Crystal	Space group	Theory	Result
IrHfSr2O6	Fm-3m	r2SCAN	total spin moment 1.0 μB per formula unit
Sn3RbSb3	Cmc2_1	HSE06	total magnetic moment per formula unit 0.00 μB
Mg3RuO6	R3	r2SCAN	magnetic moment 2.0 μB per formula unit
Gd2SnGe6	C2/m	PBE+U	total magnetic moment 0.00 μB/formula unit